DFT results

Calculations on orthorhombic Ag2SnSeS2 (space group Cmc2_1) with r2SCAN + spin-orbit coupling yield a r²SCAN bandgap including SOC of 0.44 eV.
Calculations on Cu2CdSn3S8 (space group R-3m) with r2SCAN + spin-orbit coupling yield a r²SCAN bandgap including SOC of 0.86 eV.
With r2SCAN + spin-orbit coupling, we obtain for C7H9N2O4P (space group P-1) a r²SCAN bandgap including SOC of 3.80 eV.
With r2SCAN + spin-orbit coupling, we obtain for FrLiPbO3 (space group P21/m) a r²SCAN bandgap including SOC of 1.66 eV.